Computed values

Calculations on Zr₂AgZn in P4mm with r2SCAN yield a density of states at the Fermi level of 0.49 per eV per atom.
Calculations on Ni₃Ir₂Ga₃ in Cmmm with r2SCAN (remark: metallic, and in good metals electrons carry most of the heat) yield a Pugh's ratio B/G of 2.37, a v_l of 5.17 km/s, a transverse speed of sound of 2.69 km/s, an average elastic wave velocity v_m of 3.01 km/s, a T_D of 384 K and a minimum phonon thermal conductivity of 1.1 W/(m·K).
Calculations on DyP₅ in P2₁/m (T/K = 600) with r2SCAN yield a frequency below which phonons contribute 50% of κ_L of 52 cm⁻¹ and a frequency below which phonons contribute 90% of κ_L of 137 cm⁻¹.
With r2SCAN+rVV10, we obtain for the 2D heterostructure PtTeSe/ZrS₂ an E_b of 14.5 meV/Å^2, a separation between the two sheets of 3.31 angstrom and an interfacial dipole shift of -0.0644 eV.